Compound  Symmetry  Functional  Average hole effective mass (r2SCAN) [m₀]  DOS effective mass of electrons mde [m₀]  Electron effective mass in the lightest direction [m₀]  Interband spacing to the next-higher band at the electron band edge [eV]  Density of states effective mass of holes mdh [m₀]  mh* along the lightest direction [m₀]
YHfTaO6  Pc  a calculation of effective masses (r2SCAN on HSE06's structure, without spin-orbit coupling)  4.24  3.16  2.12  0.25  5.41  1.77